{"compound": "Cd5HgTe6", "space_group": "C2", "method": "Stillinger-Weber (force field)", "B_0 [GPa]": 43}